Formula & Symmetry & Theory & Result \\
\hline
Ba₂BiAlTe₅ & Cmc2₁ & r2SCAN+rVV10 & principal component of the electric field gradient at the bismuth site -15.5 ×10²¹ V/m²; asymmetry parameter of the electric field gradient at Bi 0.10; Bi quadrupolar coupling constant CQ (absolute value) 158 MHz; highest Bi NQR frequency 26.4 MHz; principal component of the electric field gradient at the aluminum site -1.18 ×10²¹ V/m²; asymmetry parameter of the electric field gradient at Al 0.38 \\
ZrTeSe & P3m1 & r2SCAN+rVV10 & principal component of the electric field gradient at the selenium site 2.25 ×10²¹ V/m²; asymmetry parameter of the electric field gradient at Se 0.00 \\
Hf₃Zr₃CrBi₂ & P-62m & r²SCAN & Fermi-level DOS including spin-orbit effects 0.58 per eV per atom \\
CaZnMn(AsO₄)₂(OH)·H₂O & P1 & r2SCAN+U shifted to the HSE06 gap & direct absorption edge (α = 1 μm⁻¹) 3.56 eV; calculated onset energy in excess of the band gap Eg 0.08 eV; direct absorption edge (α = 10 μm⁻¹) 4.82 eV; α_direct at λ = 589 nm 0.00 per μm; ideal solar cell efficiency η (thickness L = 0.5 μm, direct absorption) 0.2 % \\